Simulation summary

Crystal; Space group; Theory; Remark; Result
CdI2 (cadmium iodide); R-3m, #166; vdW-DF-cx; -; cell volume V (hexagonal axes, Z = 3) 319.9 Å³
GaPtMg; I4mm, #107; SCAN+rVV10; -; "cell volume V (Z = 2) 91.35 Å³; volume per atom 15.23 Å³"
P2S2Br4; P1, #1; r2SCAN+D4; -; cell volume V (Z = 1) 256.4 Å³
Mo2SSe3; Pmn21, #31; GFN1-xTB (tight binding); doubtful: it relaxed to a cell whose proportions differ from the given one's by over 8%; "cell volume V 235.5 Å³; number of formula units Z 2"